Q: What does r²SCAN+U+rVV10 give for K2CuMnBr6 (space group P21/c)?
A: The total spin moment is 4.0 μB/formula unit.